Task: estimate the HSE06 hybrid DFT result for CsTlO2 [R-3m].
Answer: calculated lowest direct bandgap 2.281 eV

Q: What does r2SCAN meta-GGA give for LiPaPN [P4/nmm]?
A: The hole effective mass m_h* in the (001) plane is 0.27 m₀ and the hole effective mass along [001] is 0.58 m₀.